DFT results

| crystal | symmetry | method | result | lab value |
|---|---|---|---|---|
| KMnP | P4/nmm | r2SCAN | density 3.04 g/cm³; energy above competing phases -133 meV/atom; cohesive energy 3.19 eV/atom | - |
| HfTiO4 | I41/amd | r2SCAN | density 6.62 g/cm³; energy above competing phases 108 meV/atom; cohesive energy 7.19 eV/atom | HfTiO4 (Pbcn): density 7.21 g/cm³ |
| Li₃AgS₂ | Ibam | PBE | density 3.06 g/cm³; energy above competing phases 5 meV/atom; cohesive energy 3.28 eV/atom | - |
| Nb₂Fe₂SbAs | P-4m2 | PBEsol | density 8.558 g/cm³; mean distance to the nearest neighbour 2.488 Å; mean distance from Sb to its 4 nearest neighbours 2.525 Å; mean distance from As to its 4 nearest neighbours 2.470 Å | - |
| LuHfNbO6 | P21 | r2SCAN | density 8.87 g/cm³; energy above competing phases 85 meV/atom; cohesive energy 7.26 eV/atom | - |
| LiFeP | P4/nmm | r2SCAN | density 3.70 g/cm³; energy above competing phases -35 meV/atom; cohesive energy 3.81 eV/atom | - |
| V₃O₇ | Cm | r2SCAN | density 3.99 g/cm³; cohesive energy 5.87 eV/atom | V3O7 (C2/c): density 3.46 g/cm³ (single crystal, macroscopic density) |
| Ti2ReNi9 | R-3m | r2SCAN | density 9.83 g/cm³; energy above competing phases 43 meV/atom; cohesive energy 5.18 eV/atom; states at Fermi level 0.60 per eV per atom | - |
| LuThBi | I4/mmm | r2SCAN+rVV10 | density 11.56 g/cm³; energy above competing phases 102 meV/atom; cohesive energy 5.04 eV/atom; states at Fermi level 0.76 per eV per atom | - |
| Tm₅Al₂Ge | Fmmm | r2SCAN | density 8.34 g/cm³; energy above competing phases 38 meV/atom; states at Fermi level 0.56 per eV per atom | - |
| Ru3Os9B14H2 | P3m1 | r2SCAN | density 13.65 g/cm³; energy above competing phases 36 meV/atom; cohesive energy 6.78 eV/atom; states at Fermi level 0.28 per eV per atom | - |
| CdPdCl₆ | C2 | r2SCAN+rVV10 | density 3.63 g/cm³; energy above competing phases -27 meV/atom; cohesive energy 2.63 eV/atom | - |
| AgBI4 | I-4 | r2SCAN | density 4.68 g/cm³; cohesive energy 2.51 eV/atom | - |
| FrRbHfF₆ | P3m1 | r2SCAN | density 5.79 g/cm³; energy above competing phases 13 meV/atom | - |
| Cu₂ScGaO₄ | P-3m1 | PBE | density 5.204 g/cm³; mean distance to the nearest neighbour 1.908 Å; lattice constant a 3.129 Å; lattice constant c 11.51 Å; mean distance from the Sc site to its 6 nearest neighbours 2.097 Å | - |
| KCuCl3 | Pnma | r2SCAN | density 2.95 g/cm³; energy above competing phases 9 meV/atom; cohesive energy 3.09 eV/atom | KCuCl3 (monoclinic, P21/c): density 2.86 g/cm³ |
| LiCeMn₄ | F222 | r2SCAN | density 5.24 g/cm³; cohesive energy 2.95 eV/atom; states at Fermi level 0.497 per eV per atom | - |
| ThTe | P63/mmc | r2SCAN+rVV10 | density 9.56 g/cm³; cohesive energy 5.61 eV/atom; states at Fermi level 0.872 per eV per atom | ThTe (CsCl type, Pm-3m): density 10.65 g/cm³ (X-ray density) |
| Cs₂AuC₆ | P-3m1 | PBE | density 4.91 g/cm³; energy above competing phases 36 meV/atom; cohesive energy 5.82 eV/atom; states at Fermi level 0.32 per eV per atom | - |
| ErPt3Si | P4mm | PBE | density 14.54 g/cm³; energy above competing phases -15 meV/atom; states at Fermi level 0.47 per eV per atom | - |
| SrScF₅ | P4/nmm | r2SCAN+rVV10 | density 4.22 g/cm³; energy above competing phases 85 meV/atom; cohesive energy 5.74 eV/atom | - |
| BeZn3S4 | P-43m | PBEsol | density 3.873 g/cm³; mean distance to the nearest neighbour 2.199 Å; lattice constant a 5.229 Å; mean distance from Zn to its 4 nearest neighbours 2.312 Å; mean distance from Be to its 4 nearest neighbours 2.130 Å | - |
| CsCrBr₃ | C2/m | r2SCAN+rVV10 | density 4.52 g/cm³; energy above competing phases -10 meV/atom; cohesive energy 3.26 eV/atom | - |
| B2 TiFe | - | PBEsol | density 6.962 g/cm³; mean distance to the nearest neighbour 2.523 Å; lattice constant a 2.914 Å; mean distance from the Fe site to its 8 nearest neighbours 2.523 Å | density 6.5 g/cm³ (298 K, as-cast), a = 2.97 Å (A2, probably ordered as B2 type) |